| formula | symmetry | method | result |
|---|---|---|---|
| Cu12Bi11GdCaSr11S36 | #6 | r2SCAN | unit cell volume (Z = 1) 1602 Å³; volume per atom 22.25 Å³ |
| TiSi2C3 | #156 | PBE | volume of the unit cell (Z = 1) 66.65 Å³; volume per atom 11.11 Å³ |
| HgTe | P63/mmc | PBE | conventional cell volume 151.3 Å³; number of atoms in the cell 4 |
| FeBiSc2O6 | #146 | PBEsol | unit cell volume (hexagonal axes) 362.7 Å³; number of atoms in the cell 30 |
| SnZrBa2O6 | #123 | LDA | cell volume V 138.7 Å³; number of formula units Z 1 |
| Al3InS4Se2 | Cm | vdW-DF3-opt1 | volume of the unit cell 505.0 Å³; number of formula units Z 2 |
| B2 CoAl | Pm-3m | LDA | cell volume 21.82 Å³; number of atoms in the cell 2 |
| SnRb2Te3 | #12 | r2SCAN | cell volume (Z = 4) 1095 Å³ |
| AlZn2NO2 | #36 | SevenNet-0+D3(BJ) (machine-learned potential) | unit cell volume (24 atoms) 277.8 Å³; volume per atom 11.57 Å³ |
| Bi2O5Te | #8 | r2SCANh | unit-cell volume 260.3 Å³; number of formula units Z 2 |
| FeRuTiGe | #216 | MACE-MPA-0 (machine-learned potential) | unit-cell volume (16 atoms) 209.8 Å³ |
| NiCo2O6 | C2/m | r2SCAN+U | unit cell volume 187.2 Å³; number of atoms in the cell 18 |
| HfSiSe4 | #115 | PW91 | unit-cell volume 139.8 Å³; number of formula units Z 1 |
| HgP2 | #33 | r2SCAN | cell volume V (12 atoms) 276.8 Å³ |
| WO3 | Pm-3m | r2SCAN | cell volume V 55.21 Å³; number of atoms in the cell 4 |
| Ir2YMg2 | #139 | r2SCAN | conventional cell volume 194.6 Å³; number of atoms in the cell 10 |